With PBEsol, on the structure from r2SCAN, we obtain for perovskite gadolinium scandate an electronic permittivity in PBEsol of 5.06.